First-principles data

Compound; Space group; Functional; Remark; Longitudinal acoustic velocity [km s⁻¹]; Speed of sound (transverse waves) [km s⁻¹]; Average sound velocity [km s⁻¹]; ΘD [K]; Glass limit of κ_lat [W m⁻¹ K⁻¹]
Cu4Ni; R-3m, #166; r²SCAN; metallic, and in good metals electrons carry most of the heat; 5.34; 2.69; 3.01; 401; 1.2